r2SCAN+rVV10 run on Cs2AuPS4 [Pbcm] finished: elastic tensor component C11 = 31.6 GPa, elastic tensor component C12 = 10.2 GPa, elastic tensor component C13 = 5.0 GPa, elastic tensor component C22 = 45.6 GPa, elastic tensor component C23 = 9.5 GPa, elastic tensor component C33 = 40.3 GPa